Computed values

Within r2SCAN, the magnesium rhodium iridium oxide Mg2RhIrO8 [Cmmm, orthorhombic] is found to have a solar absorptance of an opaque sample of 63 %, a daylight transmittance of a 10 nm film of 39 %, a spectral extent of optical hyperbolicity of 0.00 eV and a mean imaginary part of the interband dielectric function from 800 to 2500 nm of 9.4. the tungsten iron phosphide WFeP8 [P-31c, trigonal] was studied in r2SCAN, where its solar absorptance of an opaque sample equals 53 %, its daylight transmittance of a 10 nm film equals 24 %, its spectral extent of optical hyperbolicity equals 0.00 eV and its mean imaginary part of the interband dielectric function from 800 to 2500 nm equals 13. the strontium zinc antimonide Sr3Zn2Sb4 [C2/m, monoclinic] was studied in r2SCAN+rVV10, where its solar absorptance of an opaque sample equals 64 %, its daylight transmittance of a 10 nm film equals 32 %, its spectral extent of optical hyperbolicity equals 0.21 eV and its mean imaginary part of the interband dielectric function from 800 to 2500 nm equals 2.2. Within r2SCAN+rVV10, Ag2ZnSnTe3S [Cm, monoclinic] is found to have a solar absorptance of an opaque sample of 71 %, a daylight transmittance of a 10 nm film of 60 %, a spectral extent of optical hyperbolicity of 0.00 eV and a mean imaginary part of the interband dielectric function from 800 to 2500 nm of 3.4.